According to r²SCAN with spin–orbit coupling, conduction-band electrons in AgBSe₂ (No. 15) has a Seebeck coefficient at 900 K (doping 1e+18 per cm³) of -713 μV/K, a Seebeck coefficient at 900 K (doping 1e+19 per cm³) of -518 μV/K, a Seebeck coefficient at 900 K (doping 1e+20 per cm³) of -322 μV/K and a Seebeck coefficient at 900 K (doping 1e+21 per cm³) of -145 μV/K.

At the HSE06 with spin–orbit coupling level, conduction-band electrons in Hf₃SnO₈ (No. 3) shows a Seebeck coefficient at 900 K (doping 1e+18 per cm³) of -662 μV/K, a Seebeck coefficient at 900 K (doping 1e+19 per cm³) of -465 μV/K, a Seebeck coefficient at 900 K (doping 1e+20 per cm³) of -272 μV/K and a Seebeck coefficient at 900 K (doping 1e+21 per cm³) of -115 μV/K.

According to HSE06 with spin–orbit coupling, valence-band holes in GeB₄O₇ (No. 31) has a Seebeck coefficient at 900 K (doping 1e+18 per cm³) of 774 μV/K, a Seebeck coefficient at 900 K (doping 1e+19 per cm³) of 575 μV/K, a Seebeck coefficient at 900 K (doping 1e+20 per cm³) of 379 μV/K and a Seebeck coefficient at 900 K (doping 1e+21 per cm³) of 197 μV/K.

At the HSE06 with spin–orbit coupling level, conduction-band electrons in gallium orthotantalate (GaTaO₄) (No. 12) shows a Seebeck coefficient at 900 K (doping 1e+18 per cm³) of -722 μV/K, a Seebeck coefficient at 900 K (doping 1e+19 per cm³) of -524 μV/K, a Seebeck coefficient at 900 K (doping 1e+20 per cm³) of -328 μV/K and a Seebeck coefficient at 900 K (doping 1e+21 per cm³) of -148 μV/K.

According to HSE06 with spin–orbit coupling, conduction-band electrons in LaIrSi-type BaPtAs has a Seebeck coefficient at 900 K (doping 1e+18 per cm³) of -4 μV/K, a Seebeck coefficient at 900 K (doping 1e+19 per cm³) of -4 μV/K, a Seebeck coefficient at 900 K (doping 1e+20 per cm³) of -7 μV/K and a Seebeck coefficient at 900 K (doping 1e+21 per cm³) of -38 μV/K.

At the r²SCAN with spin–orbit coupling level, electrons in SbO2 (Pnna) shows a Seebeck coefficient at 900 K (doping 1e+18 per cm³) of -657 μV/K, a Seebeck coefficient at 900 K (doping 1e+19 per cm³) of -459 μV/K, a Seebeck coefficient at 900 K (doping 1e+20 per cm³) of -264 μV/K and a Seebeck coefficient at 900 K (doping 1e+21 per cm³) of -93 μV/K.

According to r²SCAN with spin–orbit coupling, valence-band holes in Sn₂Te₅ (No. 12) (remark: The undoped crystal's own electrons and holes change the coefficient by 10 μV/K or more up to 10¹⁸ per cm³ at 300 K, up to 10¹⁹ at 600 K and up to 10¹⁹ at 900 K, and the second set's often at heavier doping and lower temperature too. Those values hang on the gap, and on giving electrons and holes the same relaxation time. r2SCAN usually makes a gap too narrow. HSE06 gives these bands a gap of 0.32 eV) has a Seebeck coefficient at 900 K (doping 1e+18 per cm³) of 65 μV/K, a Seebeck coefficient at 900 K (doping 1e+19 per cm³) of 133 μV/K, a Seebeck coefficient at 900 K (doping 1e+20 per cm³) of 134 μV/K and a Seebeck coefficient at 900 K (doping 1e+21 per cm³) of 94 μV/K.

At the HSE06 with spin–orbit coupling level, holes in CuRhO2 (P63/mmc) shows a Seebeck coefficient at 900 K (doping 1e+18 per cm³) of 854 μV/K, a Seebeck coefficient at 900 K (doping 1e+19 per cm³) of 655 μV/K, a Seebeck coefficient at 900 K (doping 1e+20 per cm³) of 457 μV/K and a Seebeck coefficient at 900 K (doping 1e+21 per cm³) of 259 μV/K.

According to r²SCAN with spin–orbit coupling, conduction-band electrons in Ru₂SeS₃ (No. 4) (remark: The undoped crystal's own electrons and holes change the coefficient by 10 μV/K or more up to 10¹⁹ per cm³ at 900 K, and the second set's often at heavier doping and lower temperature too. Those values hang on the gap, and on giving electrons and holes the same relaxation time. r2SCAN usually makes a gap too narrow. HSE06 gives these bands a gap of 1.45 eV) has a Seebeck coefficient at 900 K (doping 1e+18 per cm³) of -308 μV/K, a Seebeck coefficient at 900 K (doping 1e+19 per cm³) of -294 μV/K and a Seebeck coefficient at 900 K (doping 1e+20 per cm³) of -137 μV/K.

At the r²SCAN with spin–orbit coupling level, electrons in 2H-CuGaO2 (P63/mmc) shows a Seebeck coefficient at 900 K (doping 1e+18 per cm³) of -544 μV/K, a Seebeck coefficient at 900 K (doping 1e+19 per cm³) of -352 μV/K and a Seebeck coefficient at 900 K (doping 1e+20 per cm³) of -171 μV/K.

According to HSE06 with spin–orbit coupling, valence-band holes in Ba₃Ga₂Sb₄ (No. 12) has a Seebeck coefficient at 900 K (doping 1e+21 per cm³) of 42 μV/K.

At the r²SCAN with spin–orbit coupling level, conduction-band electrons in Pt₅InAs (No. 123) (remark: The undoped crystal's own electrons and holes change the coefficient by 10 μV/K or more up to 10²¹ per cm³ at 300 K, up to 10²¹ at 600 K and up to 10²¹ at 900 K, and the second set's often at heavier doping and lower temperature too. Those values hang on the overlap, and on giving electrons and holes the same relaxation time. r2SCAN can close a real gap. HSE06 gives these bands no gap) shows a Seebeck coefficient at 900 K (doping 1e+18 per cm³) of -9 μV/K, a Seebeck coefficient at 900 K (doping 1e+19 per cm³) of -9 μV/K, a Seebeck coefficient at 900 K (doping 1e+20 per cm³) of -10 μV/K and a Seebeck coefficient at 900 K (doping 1e+21 per cm³) of -23 μV/K.

At the HSE06 with spin–orbit coupling level, valence-band holes in trirutile magnesium bismuthate shows a Seebeck coefficient at 900 K (doping 1e+18 per cm³) of 654 μV/K, a Seebeck coefficient at 900 K (doping 1e+19 per cm³) of 517 μV/K, a Seebeck coefficient at 900 K (doping 1e+20 per cm³) of 322 μV/K and a Seebeck coefficient at 900 K (doping 1e+21 per cm³) of 151 μV/K.

At the r²SCAN with spin–orbit coupling level, valence-band holes in C₁₂H₂AgBr₂N₄ (No. 2) (remark: The undoped crystal's own electrons and holes change the coefficient by 10 μV/K or more up to 10¹⁸ per cm³ at 300 K, up to 10²⁰ at 600 K and up to 10²⁰ at 900 K, and the second set's often at heavier doping and lower temperature too. Those values hang on the gap, and on giving electrons and holes the same relaxation time. r2SCAN usually makes a gap too narrow. HSE06 gives these bands a gap of 0.55 eV) shows a Seebeck coefficient at 900 K (doping 1e+18 per cm³) of 64 μV/K, a Seebeck coefficient at 900 K (doping 1e+19 per cm³) of 73 μV/K, a Seebeck coefficient at 900 K (doping 1e+20 per cm³) of 138 μV/K and a Seebeck coefficient at 900 K (doping 1e+21 per cm³) of 90 μV/K.

At the HSE06 with spin–orbit coupling level, valence-band holes in kesterite Ag₂ZnGeS₄ (No. 82) shows a Seebeck coefficient at 900 K (doping 1e+18 per cm³) of 778 μV/K, a Seebeck coefficient at 900 K (doping 1e+19 per cm³) of 579 μV/K, a Seebeck coefficient at 900 K (doping 1e+20 per cm³) of 382 μV/K and a Seebeck coefficient at 900 K (doping 1e+21 per cm³) of 193 μV/K.

According to HSE06 with spin–orbit coupling, valence-band holes in Li₅AlS₄ (No. 11) has a Seebeck coefficient at 900 K (doping 1e+18 per cm³) of 712 μV/K, a Seebeck coefficient at 900 K (doping 1e+19 per cm³) of 514 μV/K, a Seebeck coefficient at 900 K (doping 1e+20 per cm³) of 320 μV/K and a Seebeck coefficient at 900 K (doping 1e+21 per cm³) of 154 μV/K.